compound; space group; functional; calculated direct band gap [eV]
BeZn3SeTeS2; Pmm2, no. 25; GLLB-SC; 2.106